DFT results

| compound | symmetry | functional | result |
|---|---|---|---|
| Tl2UPuO6 | Fm-3m | DFT (r2SCAN) | electron density of states mass 22 m_e; effective density of conduction states at 300 K 2.6e+21 per cm³; distance to the next conduction band of its spin 0.02 eV; distance to the conduction bottom of the other spin 0.00 eV; hole mass 3.3 m_e; hole density of states mass 4.0 m_e |
| Ce5C2Br9 | Pnma | r2SCAN+U | electron density of states mass 25 m_e; effective density of conduction states at 300 K 3.2e+21 per cm³; distance to the next conduction band of its spin 0.00 eV; distance to the conduction bottom of the other spin 0.00 eV; hole mass 5.3 m_e; hole density of states mass 4.3 m_e |
| Fe4OF6 | P42/nmc | r2SCAN+U | electron density of states mass 0.49 m_e; effective density of conduction states at 300 K 8.7e+18 per cm³; distance to the next conduction band of its spin 0.60 eV; hole density of states mass 36 m_e; effective density of valence states at 300 K 5.3e+21 per cm³; distance to the next valence band of its spin 0.00 eV |
| V2O3F3 | P1 | r2SCAN+U | electron density of states mass 7.8 m_e; effective density of conduction states at 300 K 5.4e+20 per cm³; distance to the next conduction band of its spin 0.05 eV; distance to the conduction bottom of the other spin 0.14 eV; hole mass 14 m_e; hole density of states mass 12 m_e |
| LiBaCeBr6 | P-31c | r2SCAN+U | electron density of states mass 30 m_e; effective density of conduction states at 300 K 4.1e+21 per cm³; distance to the next conduction band of its spin 0.00 eV; distance to the conduction bottom of the other spin 0.86 eV; hole density of states mass 24 m_e; effective density of valence states at 300 K 3e+21 per cm³ |
| Pd2MoO6 | P42/mnm | DFT (r2SCAN) | electron density of states mass 1.4 m_e; effective density of conduction states at 300 K 4.3e+19 per cm³; distance to the next conduction band of its spin 0.20 eV; hole mass 2.1 m_e; hole density of states mass 7.2 m_e; effective density of valence states at 300 K 4.9e+20 per cm³ |
| Cd4Al6O12Se | I-43m | DFT (r2SCAN) | electron density of states mass 0.38 m_e; effective density of conduction states at 300 K 5.8e+18 per cm³; distance to the next conduction band 2.81 eV; hole mass 22 m_e; hole density of states mass 32 m_e; effective density of valence states at 300 K 4.6e+21 per cm³ |
| K7CaGd2B15O30 | R32 | DFT (r2SCAN) | electron density of states mass 0.65 m_e; effective density of conduction states at 300 K 1.3e+19 per cm³; distance to the next conduction band of its spin 0.40 eV; distance to the conduction bottom of the other spin 0.00 eV; hole mass 4.0 m_e; hole density of states mass 6.6 m_e |
| RbErBeF6 | P21/m | DFT (r2SCAN) | electron density of states mass 0.59 m_e; effective density of conduction states at 300 K 1.1e+19 per cm³; distance to the next conduction band 0.79 eV |
| BaCd2P2 | P-3m1 | r2SCAN+rVV10 | electron density of states mass 0.36 m_e; effective density of conduction states at 300 K 5.4e+18 per cm³; distance to the next conduction band 0.04 eV; hole mass 0.41 m_e; hole density of states mass 0.81 m_e; effective density of valence states at 300 K 1.8e+19 per cm³ |
| La2BiAs3 | Imm2 | r2SCAN+rVV10 | electron density of states mass 0.49 m_e; effective density of conduction states at 300 K 8.7e+18 per cm³; distance to the next conduction band 0.67 eV; hole mass 0.39 m_e; hole density of states mass 0.53 m_e; effective density of valence states at 300 K 9.6e+18 per cm³ |
| C5H8AgBrN2 | C2/m | r2SCAN+rVV10 | electron density of states mass 4.2 m_e; effective density of conduction states at 300 K 2.2e+20 per cm³; distance to the next conduction band 1.29 eV; hole mass 1.3 m_e; hole density of states mass 2.2 m_e; effective density of valence states at 300 K 8.3e+19 per cm³ |
| Cr2Ti6O15 | P-1 | r2SCAN+U | electron density of states mass 4.2 m_e; effective density of conduction states at 300 K 2.2e+20 per cm³; distance to the next conduction band of its spin 0.00 eV; hole mass 26 m_e; hole density of states mass 9.7 m_e; effective density of valence states at 300 K 7.6e+20 per cm³ |
| Cs3B6H12S4Br | P63mc | DFT (r2SCAN) | electron density of states mass 6.1 m_e; effective density of conduction states at 300 K 3.8e+20 per cm³; distance to the next conduction band 0.00 eV; hole mass 14 m_e; hole density of states mass 13 m_e; effective density of valence states at 300 K 1.2e+21 per cm³ |
| Tl2PbRh2O6 | C2/m | DFT (r2SCAN) | electron density of states mass 0.89 m_e; effective density of conduction states at 300 K 2.1e+19 per cm³; distance to the next conduction band 0.97 eV; hole mass 2.0 m_e; hole density of states mass 6.1 m_e; effective density of valence states at 300 K 3.8e+20 per cm³ |
| C30H28B2N2O4 | P-1 | r2SCAN+rVV10 | electron density of states mass 7.7 m_e; effective density of conduction states at 300 K 5.4e+20 per cm³; distance to the next conduction band 0.22 eV; hole mass 10 m_e; hole density of states mass 9.3 m_e; effective density of valence states at 300 K 7.1e+20 per cm³ |
| Rb2In2As2O7 | P-3m1 | DFT (r2SCAN) | electron density of states mass 0.90 m_e; effective density of conduction states at 300 K 2.1e+19 per cm³; distance to the next conduction band 0.94 eV; hole mass 8.1 m_e; hole density of states mass 20 m_e; effective density of valence states at 300 K 2.2e+21 per cm³ |
| SrIrF6·2H2O | P21/c | DFT (r2SCAN) | electron density of states mass 19 m_e; effective density of conduction states at 300 K 2.1e+21 per cm³; distance to the next conduction band of its spin 0.00 eV; distance to the conduction bottom of the other spin 2.54 eV; hole mass 13 m_e; hole density of states mass 7.3 m_e |
| K2NiF4-type Sr2MnO4 | - | r2SCAN+U | electron density of states mass 1.5 m_e; effective density of conduction states at 300 K 4.7e+19 per cm³; distance to the next conduction band of its spin 1.06 eV; hole mass 2.2 m_e; hole density of states mass 4.2 m_e; effective density of valence states at 300 K 2.2e+20 per cm³ |
| TbSb3S6 | P21/m | r2SCAN+rVV10 | electron density of states mass 1.1 m_e; effective density of conduction states at 300 K 2.9e+19 per cm³; distance to the next conduction band 0.40 eV; hole mass 1.1 m_e; hole density of states mass 1.6 m_e; effective density of valence states at 300 K 5.2e+19 per cm³ |
| Rb2TcOCl5 | I4mm | r2SCAN+rVV10 | electron density of states mass 9.0 m_e; effective density of conduction states at 300 K 6.8e+20 per cm³; distance to the next conduction band 0.00 eV; hole mass 2.9 m_e; hole density of states mass 6.6 m_e; effective density of valence states at 300 K 4.2e+20 per cm³ |
| MnInCl2F | P4/mmm | r2SCAN+U | electron density of states mass 0.30 m_e; effective density of conduction states at 300 K 4.2e+18 per cm³; distance to the next conduction band of its spin 1.20 eV; hole mass 0.50 m_e; hole density of states mass 0.49 m_e; effective density of valence states at 300 K 8.6e+18 per cm³ |
| NaMnCrCl6 | P-31c | r2SCAN+U | electron density of states mass 14 m_e; effective density of conduction states at 300 K 1.3e+21 per cm³; distance to the next conduction band of its spin 0.00 eV; distance to the conduction bottom of the other spin 1.27 eV; hole mass 7.8 m_e; hole density of states mass 6.1 m_e |
| KAlSnS4 | I-4 | r2SCAN+rVV10 | electron density of states mass 0.86 m_e; effective density of conduction states at 300 K 2e+19 per cm³; distance to the next conduction band 1.50 eV; hole mass 4.9 m_e; hole density of states mass 10 m_e; effective density of valence states at 300 K 7.9e+20 per cm³ |
| Sc2Te3 | C2/m | r2SCAN+rVV10 | electron density of states mass 0.79 m_e; effective density of conduction states at 300 K 1.8e+19 per cm³; distance to the next conduction band 0.48 eV; hole mass 0.31 m_e; hole density of states mass 0.46 m_e; effective density of valence states at 300 K 7.8e+18 per cm³ |
| C16H13ClN2S | P-1 | r2SCAN+rVV10 | electron density of states mass 12 m_e; effective density of conduction states at 300 K 1e+21 per cm³; distance to the next conduction band 0.09 eV; hole mass 7.5 m_e; hole density of states mass 5.5 m_e; effective density of valence states at 300 K 3.2e+20 per cm³ |
| CsRbGeI4 | I4mm | r2SCAN+rVV10 | electron density of states mass 0.89 m_e; effective density of conduction states at 300 K 2.1e+19 per cm³; distance to the next conduction band 0.00 eV; hole mass 0.13 m_e; hole density of states mass 0.51 m_e; effective density of valence states at 300 K 9.1e+18 per cm³ |
| LiSrP3O9 | P-1 | DFT (r2SCAN) | electron density of states mass 0.53 m_e; effective density of conduction states at 300 K 9.8e+18 per cm³; distance to the next conduction band 1.74 eV; hole mass 12 m_e; hole density of states mass 12 m_e; effective density of valence states at 300 K 1e+21 per cm³ |
| Ac2CuGaO6 | P4/mmm | DFT (r2SCAN) | electron density of states mass 1.5 m_e; effective density of conduction states at 300 K 4.8e+19 per cm³; distance to the next conduction band of its spin 0.83 eV; hole mass 0.54 m_e; hole density of states mass 2.2 m_e; effective density of valence states at 300 K 8.1e+19 per cm³ |
| RbTl2TmI6 | R3 | r2SCAN+rVV10 | electron density of states mass 5.3 m_e; effective density of conduction states at 300 K 3e+20 per cm³; distance to the next conduction band 0.00 eV; hole mass 1.4 m_e; hole density of states mass 1.4 m_e; effective density of valence states at 300 K 4.2e+19 per cm³ |
| NaTl2RhF6 | Fm-3m | DFT (r2SCAN) | electron density of states mass 2.4 m_e; effective density of conduction states at 300 K 9.1e+19 per cm³; distance to the next conduction band 0.47 eV; hole mass 11 m_e; hole density of states mass 44 m_e; effective density of valence states at 300 K 7.2e+21 per cm³ |
| NaCa2AcS4 | P2/m | r2SCAN+rVV10 | electron density of states mass 0.71 m_e; effective density of conduction states at 300 K 1.5e+19 per cm³; distance to the next conduction band 2.04 eV; hole mass 1.4 m_e; hole density of states mass 1.9 m_e; effective density of valence states at 300 K 6.5e+19 per cm³ |